trigonal magnesium zinc oxide (MgZn7O8) [P3m1]; r²SCAN; calculated Eg of the non-polar reference phase 1.58 eV
Nd3GaO6 [Cmc21]; r²SCAN (remark: 4f levels left out); calculated Eg of the non-polar reference phase 2.07 eV
orthorhombic Cu2SiTe2Se [Cmc21]; r²SCAN; calculated Eg of the non-polar reference phase 0.98 eV